crystal & space group & theory & result \\
\hline
Cd$_{2}$SnGeP$_{2}$As$_{2}$ & C2 & MACE-MPA-0 (machine-learned potential) & conventional cell volume 418.5 Å³; number of atoms in the cell 16 \\
NbTiSe2Te2 & P3m1 & DFT-LDA & unit cell volume 138.1 Å³; number of formula units Z 1; volume per atom 23.01 Å³ \\
K$_{2}$RuI$_{6}$ & Fm$\bar{3}$m & SevenNet-l3i5 (machine-learned potential) & conventional cell volume 1466 Å³; number of atoms in the cell 36 \\
PbSn$_{4}$S$_{5}$ & I4 & r2SCAN meta-GGA & conventional cell volume 505.3 Å³; number of atoms in the cell 20 \\
HgMnTeO$_{6}$ & P312 & HSE06 hybrid DFT & volume of the conventional unit cell 110.6 Å³; number of atoms in the cell 9; volume per atom 12.29 Å³ \\
Hf$_{3}$PdNi$_{2}$ & P4/mmm & vdW-DF3-opt1 & unit-cell volume (Z = 1) 97.10 Å³ \\
In$_{3}$PAs$_{2}$ & Pm & GFN1-xTB (tight binding) & unit cell volume 330.5 Å³; number of formula units Z 2; volume per atom 27.54 Å³ \\
PbCdSnS$_{3}$ & P3m1 & PET-OMat-S (machine-learned potential) & unit cell volume (6 atoms) 145.4 Å³ \\